DFT results

With r2SCAN+rVV10 with dielectric-dependent hybrid r2SCAN band edges, we obtain for the tetragonal CuInSe₂(110)/cubic CuBr(110) heterojunction (remark: not checked against measurements) a ΔEv (CuInSe₂ relative to CuBr) of 0.53 eV and a ΔEc (CuInSe₂ relative to CuBr) of -1.37 eV. Calculations on the tetragonal InGaAs₂(112) [zincblende (110)]/tetragonal CuInSe₂(110) heterojunction, fit 2 with r2SCAN+rVV10 with dielectric-dependent hybrid r2SCAN band edges (remark: not checked against measurements) yield a ΔEv (InGaAs₂ relative to CuInSe₂) of 0.28 eV and a ΔEc (InGaAs₂ relative to CuInSe₂) of 0.10 eV. Calculations on the matlockite-type CaHBr(001)/cubic ZnSe(110) heterojunction with r2SCAN+rVV10 with HSE06 band edges yield a ΔEv (CaHBr relative to ZnSe) of -1.44 eV and a ΔEc (CaHBr relative to ZnSe) of 1.37 eV. Calculations on the tetragonal Cu₂CdSnS₄(001)/cubic LaN(100) heterojunction with r2SCAN+rVV10 with HSE06 band edges yield a ΔEv (Cu₂CdSnS₄ relative to LaN) of -0.64 eV and a ΔEc (Cu₂CdSnS₄ relative to LaN) of -0.21 eV. Calculations on Cmcm Ta3N5(001) on R-3m NaTmS2(0001) with r2SCAN+rVV10 with HSE06 band edges (remark: 4f levels left out) yield a ΔEv (Ta₃N₅ relative to NaTmS₂) of 0.63 eV and a ΔEc (Ta₃N₅ relative to NaTmS₂) of -0.30 eV. Calculations on the tetragonal CdSnAs₂(110)/cubic ZnTe(110) heterojunction with r2SCAN+rVV10 with dielectric-dependent hybrid r2SCAN band edges (remark: not checked against measurements) yield a ΔEv (CdSnAs₂ relative to ZnTe) of 0.31 eV and a ΔEc (CdSnAs₂ relative to ZnTe) of -1.81 eV. With r2SCAN+rVV10, we obtain for the tetragonal CdSiAs₂(110)/tetragonal AlGaAs₂(100) [zincblende (110)] heterojunction (remark: not checked against measurements) a ΔEv (CdSiAs₂ relative to AlGaAs₂) of 0.06 eV and a ΔEc (CdSiAs₂ relative to AlGaAs₂) of -0.20 eV. Calculations on the M'-type GdTaO₄(001)/orthorhombic OsAs₂(010) heterojunction with r2SCAN+rVV10 with HSE06 band edges (remark: 4f levels left out) yield a ΔEv (GdTaO₄ relative to OsAs₂) of -3.03 eV and a ΔEc (GdTaO₄ relative to OsAs₂) of 1.32 eV. Calculations on the cubic C(110)/chalcopyrite AgAlTe₂(110) heterojunction with r2SCAN+rVV10 with HSE06 band edges yield a ΔEv (C relative to AgAlTe₂) of -0.67 eV and a ΔEc (C relative to AgAlTe₂) of 2.67 eV. Calculations on Fd-3m Ge(110) on Pnma LaLuO3(100) with r2SCAN+rVV10 with HSE06 band edges yield a ΔEv (Ge relative to LaLuO₃) of 3.54 eV and a ΔEc (Ge relative to LaLuO₃) of -2.35 eV. With r2SCAN+rVV10 with HSE06 band edges, we obtain for the cubic KBr(100)/tetragonal K₂PdCl₄(001) heterojunction a ΔEv (KBr relative to K₂PdCl₄) of -0.160 eV and a ΔEc (KBr relative to K₂PdCl₄) of 2.31 eV. Calculations on P-4m2 AlInP2(001) [zincblende (100)] on I-42d MgGeP2(001), fit 2 with r2SCAN+rVV10 with dielectric-dependent hybrid r2SCAN band edges (remark: not checked against measurements) yield a ΔEv (AlInP₂ relative to MgGeP₂) of 0.02 eV and a ΔEc (AlInP₂ relative to MgGeP₂) of 0.13 eV. With r2SCAN+rVV10 with HSE06 band edges, we obtain for the orthorhombic NaAlF₄(010)/orthorhombic BaZnF₄(010) heterojunction a ΔEv (NaAlF₄ relative to BaZnF₄) of -0.799 eV and a ΔEc (NaAlF₄ relative to BaZnF₄) of 1.33 eV. Calculations on the B1 KI(100)/hexagonal CdS(112̄0) heterojunction with r2SCAN+rVV10 with HSE06 band edges yield a ΔEv (KI relative to CdS) of -0.947 eV and a ΔEc (KI relative to CdS) of 1.57 eV. With r2SCAN+rVV10 with HSE06 band edges, we obtain for F-43m AlAs(110) on I-42d AgInS2(110) (remark: not checked against measurements) a ΔEv (AlAs relative to AgInS₂) of 0.50 eV and a ΔEc (AlAs relative to AgInS₂) of 1.03 eV. Calculations on the zircon-type YVO₄(100)/trigonal Ge₂As₂Te₅(0001) heterojunction with r2SCAN+rVV10 with HSE06 band edges yield a ΔEv (YVO₄ relative to Ge₂As₂Te₅) of -3.88 eV and a ΔEc (YVO₄ relative to Ge₂As₂Te₅) of 0.118 eV.